Simulation summary

| Formula | Space group | Method | Formation energy from the elements [eV per atom] |
|---|---|---|---|
| Y3Ag2 | I4/mmm | DFT (r2SCAN) | -0.25 |
| LaIrCuGa5 | Imm2 | DFT (r2SCAN) | -0.52 |
| Sn2VSe4Te2 | P3m1 | r2SCAN+rVV10 | -0.20 |
| Ba2Sb2Te5 | P21 | DFT (r2SCAN) | -1.00 |